r²SCAN gives WTiSi4 in No. 129 a cell volume (Z = 2) of 164.5 Å³ and a volume per atom of 13.71 Å³.

r²SCAN+rVV10 predicts that Co3IrSe8 in C2/m has a cell volume (24 atoms) of 439.2 Å³ and a volume per atom of 18.30 Å³.

GGA-PBEsol predicts that In5As3SO2 in Pmm2 has a cell volume (Z = 1) of 286.4 Å³ and a volume per atom of 26.04 Å³.

BEEF-vdW gives InZn5 in P4/mmm a cell volume (6 atoms) of 108.3 Å³.

r²SCAN predicts that Sb3Te2 in No. 166 has a cell volume (hexagonal axes, 15 atoms) of 484.0 Å³ and a volume per atom of 32.27 Å³.

GGA-PBE predicts that ZrOSe in No. 198 has a cell volume of 202.4 Å³ and a number of atoms in the cell of 12.

MACE-MPA-0+D3(BJ) (machine-learned potential) predicts that aluminum sulfide in No. 9 has a cell volume of 423.7 Å³, a number of formula units Z of 4 and a volume per atom of 21.19 Å³.

SevenNet-l3i5 (machine-learned potential) gives Co4Pd3Mn2 in No. 12 a cell volume of 235.6 Å³, a number of atoms in the cell of 18 and a volume per atom of 13.09 Å³.

GGA-PBEsol gives MnFe4 in No. 69 a cell volume (Z = 4) of 215.5 Å³.

r²SCAN predicts that aluminum monobromide in No. 216 has a cell volume (Z = 4) of 351.8 Å³.

GGA-PBEsol predicts that Ni4Al in No. 74 has a cell volume (Z = 4) of 218.4 Å³.

MS0 predicts that AgLaCu in No. 129 has a cell volume (Z = 2) of 133.0 Å³ and a volume per atom of 22.17 Å³.

GGA-PBEsol predicts that ScCu2InO4 in No. 10 has a cell volume of 105.5 Å³ and a number of atoms in the cell of 8.

r²SCAN gives iridium in No. 166 a cell volume (hexagonal axes) of 128.2 Å³, a number of atoms in the cell of 9 and a volume per atom of 14.25 Å³.

GGA-PBEsol predicts that LaAgAl2 in R-3m has a cell volume (hexagonal axes, Z = 9) of 743.4 Å³ and a volume per atom of 20.65 Å³.

SevenNet-0 (machine-learned potential) gives NaLiTaNbO6 in No. 146 a cell volume (hexagonal axes, 30 atoms) of 354.4 Å³.

N12 predicts that molybdenum trioxide in No. 9 (remark: doubtful) has a cell volume of 224.1 Å³ and a number of atoms in the cell of 16.

GGA-PBEsol gives SrNiO2 in No. 63 a cell volume (16 atoms) of 218.8 Å³ and a volume per atom of 13.67 Å³.

N12 predicts that Pt4ZnCuAl2 in No. 65 has a cell volume of 222.0 Å³ and a number of formula units Z of 2.

GGA-PBE predicts that Mn3Ni3GeP2 in P-6 has a cell volume (Z = 1) of 107.6 Å³ and a volume per atom of 11.95 Å³.

r²SCAN predicts that scheelite-type sodium perrhenate has a cell volume (24 atoms) of 329.6 Å³ and a volume per atom of 13.73 Å³.

HSE06+D3 gives B2 HfCo a cell volume (Z = 1) of 31.54 Å³.

SevenNet-l3i5 (machine-learned potential) predicts that AuCuSi in No. 216 has a cell volume (12 atoms) of 192.8 Å³.

r²SCAN+rVV10 predicts that Al4SbAs3 in I-42m has a cell volume (16 atoms) of 387.5 Å³.